Simulation summary

## V2CoRh9 [P4/mmm]
r2SCAN meta-GGA results
convex hull distance ΔE_hull: 20 meV/atom
cohesive energy of the solid: 5.52 eV atom⁻¹
D(E_F): 0.72 per eV per atom
Sommerfeld parameter γ from the bare DOS at E_F: 20.4 mJ/(mol K²)
mass density: 11.24 g cm⁻³